DFT results

Crystal  Symmetry  Method  Remark  Result
tantalum palladium antimonide (Ta₂PdSb₃)  No. 115  SCAN  -  cell volume V (Z = 1) 119.6 Å³
monoclinic Li₂ZrO₃  No. 15  PBE  -  unit cell volume 248.7 Å³; number of atoms in the cell 24
CsClF₂  No. 58  r2SCAN+D3(BJ)-ATM  doubtful: it relaxed to a cell whose proportions differ from the given one's by over 8%  unit-cell volume (8 atoms) 205.8 Å³
Ni₃VSe₂S₂  No. 35  r2SCAN  -  cell volume (Z = 2) 303.7 Å³
barium tantalum oxide (Ba₂Ta₂O₇)  No. 12  MACE-MPA-0 (machine-learned potential)  -  conventional cell volume (22 atoms) 464.4 Å³
SrVN2  P21/c  r2SCAN  -  unit cell volume 240.1 Å³; number of atoms in the cell 16
intermetallic LaIr₂Al₂  No. 139  r2SCAN  -  volume of the unit cell (Z = 2) 190.9 Å³; volume per atom 19.09 Å³
AgAl  P4mm  PBEsol  -  unit cell volume 129.7 Å³; number of formula units Z 4
intermetallic TaNi₂Ru  No. 40  r2SCAN  -  unit cell volume (Z = 4) 206.2 Å³; volume per atom 12.89 Å³
MnBiAsO5  P-1  SevenNet-l3i5 (machine-learned potential)  -  cell volume 234.2 Å³; number of formula units Z 2; volume per atom 14.64 Å³
strontium titanium ruthenium oxide (Sr₂TiRuO₆)  No. 123  r2SCAN  doubtful  unit cell volume (Z = 1) 120.4 Å³
hafnium molybdenum titanium nitride (HfMoTiN₃)  No. 164  PBEsol  -  unit cell volume 122.3 Å³; number of formula units Z 2; volume per atom 10.19 Å³
NaSrAs  F-43m  PBEsol+D3  -  unit cell volume (Z = 4) 358.8 Å³
Zr2CN  C2/m  PET-OMat-S (machine-learned potential)  -  unit cell volume (Z = 4) 201.6 Å³
yttrium platinum boride (YPt₃B₂)  No. 191  r2SCAN  -  volume of the unit cell 84.43 Å³; number of atoms in the cell 6
tantalum ruthenium nitride (Ta₄RuN₅)  No. 187  r2SCAN  -  cell volume 108.0 Å³; number of atoms in the cell 10
intermetallic FeNi₄  No. 71  MACE-MPA-0 (machine-learned potential)  -  volume of the unit cell (10 atoms) 111.1 Å³
palladium chromium telluride (PdCrTe₄)  No. 10  r2SCAN  -  conventional cell volume 157.9 Å³; number of formula units Z 1; volume per atom 26.31 Å³
niobium molybdenum sulfide (NbMo₃S₈)  No. 44  rVV10  -  unit-cell volume (Z = 2) 452.3 Å³
ZrTiSb  Pnma  r2SCAN  -  volume of the unit cell (12 atoms) 247.9 Å³
lead titanium rhenium oxide (Pb₂TiReO₆)  No. 225  PBE  -  unit cell volume (40 atoms) 510.4 Å³
PtAu2Zn3  P4/mmm  optPBE-vdW  -  cell volume (Z = 1) 95.68 Å³
PbSi₂Ge₃  No. 22  PBE  -  cell volume (Z = 4) 606.2 Å³; volume per atom 25.26 Å³
Cd₂Hg₂SSe₃  No. 156  vdW-DF3-opt1  -  volume of the conventional unit cell 224.7 Å³; number of atoms in the cell 8